Crystal & Symmetry & Case & Theory & Mean transverse strain [%] \\
\hline
Y2O2Se & P-3m1, #164 & uniaxially strained by -1% along [11-20] & r2SCAN meta-GGA & 0.285 \\